Computed values

When B4C (Cm, no. 8) is calculated with PBE0, the static dielectric constant κ is 7.5. Experiment gives B4C (rhombohedral, R-3m) a static permittivity of 10. When H6KNa4Rb (C2/m, no. 12) is calculated with GGA-PBEsol, the static dielectric constant κ is 11.9. When ilmenite-type GeO3Zn is calculated with r²SCAN, the static dielectric constant κ is 14.2. When Al2O6Sr3 (C2/c, no. 15) is calculated with HSE, the static dielectric constant κ is 12.5. When grossular garnet Al2Ca3O12Si3 is calculated with r2SCAN+D3, the static dielectric constant κ is 8.4. When it is measured, the static permittivity is 7.6 (grossularite garnet). We ran r2SCAN and r2SCAN+rVV10 on F2H5InN2 (P21/c, no. 14) and found that its static dielectric constant κ is 5.8. We ran r²SCAN on MgH4C4O6 (C2/c) and found that its static dielectric constant κ is 4.1. When monoclinic HfO2 is calculated with r2SCAN+D3(BJ)-ATM, the static dielectric constant κ is 17.5. Experiment gives it a static permittivity of 18 (monoclinic, 298 K, approximate). When ordered Cs0.5K0.5HS (Pm, no. 6) is calculated with GGA-PBEsol, the static dielectric constant κ is 9.5. We ran r²SCAN on GeNa2PbSe3Te (Cm, no. 8) and found that its static dielectric constant κ is 30.8. When BaSr3Sn2 (Pmc21) is calculated with r²SCAN, the static dielectric constant κ is 25.7. When AlAsSZn (Pmn21, no. 31) is calculated with r2SCANh, the static dielectric constant κ is 9.3. We ran r2SCAN+D4 on O3Sr (Aea2, no. 41) (+4.5% [100]/[010] shear strain) and found that its static dielectric constant κ is 8.9. We ran r²SCAN on BrKO3 (R3m, no. 160) and found that its static dielectric constant κ is 6.3. Measurements on it find a static permittivity of 7.3 (298 K, at 2 MHz). When Ba2O11P2TeZn2 (P21/c, no. 14) is calculated with r²SCAN, the static dielectric constant κ is 9.5. When CaMnO2 (R-3m, no. 166) is calculated with r2SCAN+U and HSE06, the static dielectric constant κ is 18.3. We ran revPBE+D3 on BaCuGd2O5 (Pnma, no. 62) and found that its static dielectric constant κ is 23.1. Measurements on it find a static permittivity of 16 (ceramic, microwave frequency). We ran r²SCAN on CsC4O3N2H4I (P-1) and found that its static dielectric constant κ is 4.6. We ran r2SCAN+D3(BJ)-ATM on Ag2BGaSSe3 (P1, no. 1) (biaxially strained by +2% in the (001) plane) and found that its static dielectric constant κ is 10.7. When CdGeAsP (Cc) is calculated with r²SCAN, the static dielectric constant κ is 14.9. We ran r²SCAN on triclinic O3W (P-1, no. 2) and found that its static dielectric constant κ is 38.2. As measured, O3W (P21/c) has a static permittivity of 300. When BiCaLaO6Sr (Pc, no. 7) is calculated with r²SCAN, the static dielectric constant κ is 19.2. We ran r²SCAN on O15Rb2Si6Ti (Cc, no. 9) and found that its static dielectric constant κ is 7.4. We ran r2SCAN and r2SCAN+rVV10 on CdCl2-type CdBr2 (R-3m) and found that its static dielectric constant κ is 7.4. Experimentally, CdBr2 (R-3m) has a static permittivity of 8.6 (293 K, at 500 kHz).